Calculated properties

1. Er(IO3)3·2H2O in P-1: r2SCAN+rVV10 (remark: 4f levels left out) energy above hull 0.0 meV/atom, density 5.23 g/cm³, formation energy with spin-orbit coupling -1.116 eV/atom